formula	symmetry	theory	result
NaN3	R-3m	r2SCAN	unit-cell volume (hexagonal axes, Z = 3) 170.3 Å³; volume per atom 14.19 Å³
hexagonal NbAl	P63/mmc, No. 194	r2SCAN	unit-cell volume 68.81 Å³; number of atoms in the cell 4